DFT results

Calculations on chalcopyrite ZnSiSb2 with r²SCAN with spin–orbit coupling (remark: The undoped crystal's own electrons and holes change the coefficient by 10 μV/K or more up to 10¹⁹ per cm³ at 900 K, and the second set's often at heavier doping and lower temperature too. Those values hang on the gap, and on giving electrons and holes the same relaxation time. r2SCAN usually makes a gap too narrow. HSE06 gives these bands a gap of 1.02 eV) yield an intrinsic conductivity normalised by the relaxation time τ at 600 K of 0.0091 ×10¹⁸ per Ω m s and an intrinsic conductivity normalised by the relaxation time τ at 900 K of 0.17 ×10¹⁸ per Ω m s. Calculations on RhAsS4 (space group C2/m) with HSE06 with spin–orbit coupling yield an intrinsic conductivity normalised by the relaxation time τ at 900 K of 0.0020 ×10¹⁸ per Ω m s. Calculations on Ga2SbP (space group I-42d) with r²SCAN with spin–orbit coupling (remark: The undoped crystal's own electrons and holes change the coefficient by 10 μV/K or more up to 10¹⁸ per cm³ at 900 K, and the second set's often at heavier doping and lower temperature too. Those values hang on the gap, and on giving electrons and holes the same relaxation time. r2SCAN usually makes a gap too narrow. HSE06 gives these bands a gap of 1.53 eV) yield an intrinsic a-axis conductivity normalised by the relaxation time τ at 600 K of 0.00014 ×10¹⁸ per Ω m s, an intrinsic a-axis conductivity normalised by the relaxation time τ at 900 K of 0.011 ×10¹⁸ per Ω m s, an undoped electrical conductivity over relaxation time along the c axis at 600 K of 0.00013 ×10¹⁸ per Ω m s and an undoped electrical conductivity over relaxation time along the c axis at 900 K of 0.010 ×10¹⁸ per Ω m s. Calculations on monoclinic Mg2Si2As3P (space group C2) with r²SCAN with spin–orbit coupling yield a conductivity-to-relaxation-time ratio (undoped, most conductive direction, 900 K) of 0.00046 ×10¹⁸ per Ω m s, an intrinsic conductivity per relaxation time σ/τ at 900 K along the second most conductive axis of 0.00044 ×10¹⁸ per Ω m s and a σ/τ (no doping, third principal direction, T = 900 K) of 0.00043 ×10¹⁸ per Ω m s. With r²SCAN with spin–orbit coupling, we obtain for hexagonal Ca3C3Se (space group P-6m2) an intrinsic a-axis conductivity normalised by the relaxation time τ at 900 K of 0.0015 ×10¹⁸ per Ω m s and an undoped electrical conductivity over relaxation time along the c axis at 900 K of 0.0025 ×10¹⁸ per Ω m s. With r²SCAN+U with spin–orbit coupling, we obtain for orthorhombic InTiF5 (space group Immm) an intrinsic a-axis conductivity normalised by the relaxation time τ at 900 K of 0.0010 ×10¹⁸ per Ω m s, a conductivity-to-relaxation-time ratio (undoped, b direction, 900 K) of 9.3e-05 ×10¹⁸ per Ω m s and an undoped electrical conductivity over relaxation time along the c axis at 900 K of 0.00033 ×10¹⁸ per Ω m s. Calculations on LaCuTeS (space group P21/c) with HSE06 with spin–orbit coupling yield a conductivity-to-relaxation-time ratio (undoped, most conductive direction, 600 K) of 0.0011 ×10¹⁸ per Ω m s, a conductivity-to-relaxation-time ratio (undoped, most conductive direction, 900 K) of 0.033 ×10¹⁸ per Ω m s, an intrinsic conductivity per relaxation time σ/τ at 600 K along the second most conductive axis of 0.00064 ×10¹⁸ per Ω m s, an intrinsic conductivity per relaxation time σ/τ at 900 K along the second most conductive axis of 0.021 ×10¹⁸ per Ω m s, a σ/τ (no doping, third principal direction, T = 600 K) of 0.00030 ×10¹⁸ per Ω m s and a σ/τ (no doping, third principal direction, T = 900 K) of 0.0097 ×10¹⁸ per Ω m s. Calculations on orthorhombic Pd3S (space group Cmcm) with r²SCAN with spin–orbit coupling (remark: The undoped crystal's own electrons and holes change the coefficient by 10 μV/K or more up to 10²¹ per cm³ at 300 K, up to 10²¹ at 600 K and up to 10²¹ at 900 K, and the second set's often at heavier doping and lower temperature too. Those values, of which some even have their sign reversed, hang on the overlap, and on giving electrons and holes the same relaxation time. r2SCAN can close a real gap. HSE06 gives these bands no gap) yield an intrinsic conductivity normalised by the relaxation time τ at 300 K of 140 ×10¹⁸ per Ω m s, an intrinsic conductivity normalised by the relaxation time τ at 600 K of 150 ×10¹⁸ per Ω m s and an intrinsic conductivity normalised by the relaxation time τ at 900 K of 160 ×10¹⁸ per Ω m s. Calculations on HfS3 (space group Cmcm) with HSE06 with spin–orbit coupling yield an intrinsic a-axis conductivity normalised by the relaxation time τ at 900 K of 7.1e-05 ×10¹⁸ per Ω m s, a conductivity-to-relaxation-time ratio (undoped, b direction, 900 K) of 1e-05 ×10¹⁸ per Ω m s and an undoped electrical conductivity over relaxation time along the c axis at 900 K of 0.00026 ×10¹⁸ per Ω m s. Calculations on triclinic BaAu2SnSe3S (space group P1) with r²SCAN with spin–orbit coupling (remark: The undoped crystal's own electrons and holes change the coefficient by 10 μV/K or more up to 10¹⁸ per cm³ at 900 K, and the second set's often at heavier doping and lower temperature too. Those values hang on the gap, and on giving electrons and holes the same relaxation time. r2SCAN usually makes a gap too narrow. HSE06 gives these bands a gap of 1.29 eV) yield a conductivity-to-relaxation-time ratio (undoped, most conductive direction, 600 K) of 0.00085 ×10¹⁸ per Ω m s, a conductivity-to-relaxation-time ratio (undoped, most conductive direction, 900 K) of 0.030 ×10¹⁸ per Ω m s, an intrinsic conductivity per relaxation time σ/τ at 600 K along the second most conductive axis of 0.00061 ×10¹⁸ per Ω m s, an intrinsic conductivity per relaxation time σ/τ at 900 K along the second most conductive axis of 0.020 ×10¹⁸ per Ω m s, a σ/τ (no doping, third principal direction, T = 600 K) of 0.00059 ×10¹⁸ per Ω m s and a σ/τ (no doping, third principal direction, T = 900 K) of 0.019 ×10¹⁸ per Ω m s. With r²SCAN with spin–orbit coupling, we obtain for trigonal BaCu2GeS4 (space group P3121) an intrinsic conductivity normalised by the relaxation time τ at 900 K of 0.00081 ×10¹⁸ per Ω m s. Calculations on GaSb-I with HSE06 with spin–orbit coupling yield an intrinsic conductivity normalised by the relaxation time τ at 600 K of 0.0047 ×10¹⁸ per Ω m s and an intrinsic conductivity normalised by the relaxation time τ at 900 K of 0.093 ×10¹⁸ per Ω m s.